With r2SCAN+U, we obtain for Ba$_{2}$Mn$_{3}$(SeO$_{3}$)$_{6}$ (space group #14) a bulk over shear modulus of 1.86, a longitudinal sound speed of 4.28 km/s, a transverse sound speed of 2.40 km/s, a mean sound speed of 2.67 km/s, a Debye temperature of 320 K and a minimum lattice thermal conductivity of 0.82 W/(m K).